First-principles data

r²SCAN run on KBeP (Pnma) finished: C11 = 34.6 GPa, C12 = 0.3 GPa, C13 = 27.8 GPa, C22 = 150 GPa, C23 = 7.3 GPa, C33 = 40.4 GPa
r²SCAN+rVV10 run on SrZn (R-3m) finished: C11 = 44.5 GPa, C12 = 20.6 GPa, C13 = 12.9 GPa, C33 = 23.5 GPa, C44 = 6.4 GPa, C14 = 3.3 GPa